Computed values

tetragonal YTi2Si2 (I4/mmm, tetragonal); DFT (r2SCAN); electrons per atom (filled shells, Y 4d): 2.1; band centre from the Fermi level (filled shells, Y 4d): -2.29 eV; electrons per atom (filled shells, Ti 3d): 2.9; band centre from the Fermi level (filled shells, Ti 3d): -1.44 eV; electrons per atom (filled shells, Si 3p): 3.2; band centre from the Fermi level (filled shells, Si 3p): -2.80 eV
orthorhombic Pt12InSb3 (Fmm2, orthorhombic); DFT (r2SCAN); electrons per atom (filled shells, Sb 5s): 1.7; band centre from the Fermi level (filled shells, Sb 5s): -10.35 eV; electrons per atom (filled shells, Sb 5p): 3.0; band centre from the Fermi level (filled shells, Sb 5p): -5.74 eV
tetragonal Y4AgAl3 (P4/mmm, tetragonal); DFT (r2SCAN); electrons per atom (filled shells, Y 4d): 2.2; band centre from the Fermi level (filled shells, Y 4d): -2.05 eV; electrons per atom (filled shells, Ag 4d): 9.7; band centre from the Fermi level (filled shells, Ag 4d): -5.14 eV; electrons per atom (filled shells, Al 3p): 2.2; band centre from the Fermi level (filled shells, Al 3p): -2.19 eV
orthorhombic Rb5O2F (Cmcm, orthorhombic); r²SCAN+rVV10; electrons per atom (filled shells, Rb 4p): 6.0; band centre from the valence band top (filled shells, Rb 4p): -11.12 eV; electrons per atom (filled shells, O 2p): 5.4; band centre from the valence band top (filled shells, O 2p): -0.31 eV; electrons per atom (filled shells, F 2p): 5.9; band centre from the valence band top (filled shells, F 2p): -4.35 eV